Computed values

formula; space group; functional; result
cubic Pt3Bi2Se2; I2_13, No. 199; r2SCAN meta-GGA; "volume of the unit cell 637.6 Å³; number of atoms in the cell 28"
triclinic C4H6N4O3Te2; P-1, No. 2; rVV10; "volume of the unit cell 470.7 Å³; number of atoms in the cell 38"
La2RhGe3; P6/mmm; r2SCAN meta-GGA; "unit cell volume 274.6 Å³; number of atoms in the cell 12; volume per atom 22.88 Å³"
L21 Ni2CuSn; -; DFT-LDA; "cell volume 197.9 Å³; number of atoms in the cell 16"
trigonal La2H2ClI3; P3m1, No. 156; PET-OMat-S+D3(BJ) (machine-learned potential); "volume of the unit cell 217.3 Å³; number of atoms in the cell 8"
trigonal Hg3S2Se; P31m, No. 157; r2SCAN meta-GGA; "unit cell volume 326.3 Å³; number of atoms in the cell 12"
Rb2LiInF6; Fm-3m; B1WC; unit cell volume (Z = 4) 583.2 Å³
LaTiAl4; P6/mmm; GGA-PBEsol; "unit cell volume 117.9 Å³; number of atoms in the cell 6"
NbRu3O8; R-3; GGA-PBE; conventional cell volume (hexagonal axes, Z = 3) 360.3 Å³
cubic CoPtGe; F-43m, No. 216; GGA-PBEsol; "conventional cell volume (12 atoms) 174.8 Å³; volume per atom 14.57 Å³"
TaRuNiSi3; R3m; PET-OMat-S (machine-learned potential); unit cell volume (hexagonal axes, Z = 3) 275.3 Å³
cubic lead fluoride; Fm-3m, No. 225; PBEsol0; conventional cell volume (12 atoms) 202.6 Å³